tetragonal AgHg2AlS4 (space group I-42m, #121), Si_{Al} center, in the growth that favours it most by r2SCAN with HSE06 band edges -> formation energy with Fermi level at valence band top (charge +1) -1.15 eV, formation energy with Fermi level at valence band top (charge 0) 0.41 eV
Rb3Li3As2 (space group R-3m) by DFT-HSE06 -> calculated band gap 1.52 eV
cubic BaNbO3, Ba(3d) photoemission peak, reference: barium, in space group 229 by DFT-r2SCAN -> binding energy from the Fermi level 780.74 eV, binding energy shift 0.24 eV, initial state part of the shift -1.00 eV, screening part of the shift 1.24 eV
monoclinic Ca4PtN (space group C2/c, #15) by DFT-r2SCAN (remark: metallic, and in good metals electrons carry most of the heat) -> bulk over shear modulus 2.00, longitudinal sound speed 4.42 km/s, transverse sound speed 2.42 km/s, mean sound speed 2.70 km/s, Debye temperature 276 K, minimum lattice thermal conductivity 0.61 W/(m K)
rhombohedral BeMg3S2Se2 (space group R3m, #160) by DFT-r2SCAN (remark: doubtful) -> mean electron effective mass 0.41 electron masses
BaCaLaBiO6 (space group P-1) by DFT-HSE06 -> calculated band gap 3.43 eV
cubic AgAsF6(100) surface (space group Fm-3m, #225) by band alignment in G0W0 (on r2SCAN's bands) (remark: the crystal distorts in a learned potential) -> surface ionisation energy by G0W0 at the most stable face 9.62 eV, surface electron affinity by G0W0 at the most stable face 3.79 eV
orthorhombic RaZnOS (space group Cmcm, #63) by DFT-r2SCAN -> volume 20.7 Å³ per atom